formula & symmetry & method & total spin moment [μB per formula unit] \\
\hline
S$_{2}$Te$_{2}$TiW & P$\bar{6}$m2 & DFT-LDA & 0.00 \\
In$_{2}$SeTe & P$\bar{6}$m2 & r2SCAN+rVV10 & 0.00 \\
intermetallic Li$_{11}$Sn$_{4}$ & Pm$\bar{3}$m & DFT (r2SCAN) & 0.00 \\
B3ON2F & P21/c & r2SCAN+rVV10 & 0.00 \\
MgV$_{2}$Mo$_{2}$S$_{8}$ (magnesium vanadium molybdenum sulfide) & Imm2 & DFT (r2SCAN) & 0.00 \\
cubic perovskite strontium ferrate(IV) & - & PW91 & 3.47 \\
AuPS$_{4}$ & Ibam & DFT (r2SCAN) & 0.00 \\
UFeIr2 & P4/mmm & DFT (r2SCAN) & 1.53 \\